DFT results

[vdW-DF-cx] Al6AuCa [#123]: cell volume V = 157.8 Å³, number of atoms in the cell = 8
[DFT (r2SCAN)] TaMo4 [I4/mmm]: cell volume V (Z = 2) = 160.7 Å³
[r2SCAN+rVV10] Nb3Ge [#86]: cell volume V (Z = 8) = 555.5 Å³
[r2SCAN+rVV10] Ga2Bi5O12 [#12]: cell volume V = 507.3 Å³, number of formula units Z = 2, volume per atom = 13.35 Å³
[DFT (PBE)] Co21V2C6 [#225]: cell volume V = 1090 Å³, number of formula units Z = 4, volume per atom = 9.400 Å³
[BKS (force field)] beta-cristobalite SiO2 [#122] (remark: doubtful): cell volume V (Z = 4) = 203.2 Å³
[DFT (r2SCAN)] ScV3O9 [R32]: cell volume V (hexagonal axes, 39 atoms) = 664.6 Å³, volume per atom = 17.04 Å³
[DFT (PBEsol)] Nb2PtAl3 [P63/mmc]: cell volume V = 184.6 Å³, number of formula units Z = 2
[PET-MAD-S 1.6 (machine-learned potential)] Cu3Ru [#47]: cell volume V = 48.63 Å³, number of formula units Z = 1
[r2SCAN+rVV10] GaBiSe2 [#166]: cell volume V (hexagonal axes) = 309.2 Å³, number of formula units Z = 3
[CHGNet 0.3.0 (machine-learned potential)] ScInZn4O7 [#194]: cell volume V = 333.1 Å³, number of atoms in the cell = 26
[r2SCAN+rVV10] MgZn4S4Te [R3m]: cell volume V (hexagonal axes, 30 atoms) = 649.1 Å³
[DFT (r2SCAN)] MgPd2Al [P4/mmm]: cell volume V (Z = 1) = 60.00 Å³, volume per atom = 15.00 Å³
[DFT (PBEsol)] AgI3 [#166]: cell volume V (hexagonal axes) = 451.6 Å³, number of formula units Z = 3
[DFT (r2SCAN)] VBaAs2O8 [#12]: cell volume V (Z = 2) = 346.3 Å³
[PET-MAD-S 1.6 (machine-learned potential)] MoRu3 [#47]: cell volume V (4 atoms) = 56.47 Å³
[DFT (r2SCAN)] Ni4AgCo3 [#123]: cell volume V (8 atoms) = 91.87 Å³
[DFT (r2SCAN)] Ni9N [#123]: cell volume V = 412.8 Å³, number of atoms in the cell = 40
[DFT (PBEsol)] CuS [#131]: cell volume V (4 atoms) = 69.70 Å³, volume per atom = 17.43 Å³
[DFT (PBEsol)] Pt4ZrCa [#216]: cell volume V (Z = 4) = 423.7 Å³
[SevenNet-l3i5 (machine-learned potential)] Hg7S6Se [#160]: cell volume V (hexagonal axes) = 1159 Å³, number of atoms in the cell = 42
[DFT (r2SCAN)] IrNi4 [#139]: cell volume V (10 atoms) = 114.7 Å³, volume per atom = 11.47 Å³
[DFT (r2SCAN)] Cr3InSe3 [#176]: cell volume V = 311.5 Å³, number of atoms in the cell = 14
[DFT-LDA] LiTlBr2 [Cmcm]: cell volume V = 430.8 Å³, number of formula units Z = 4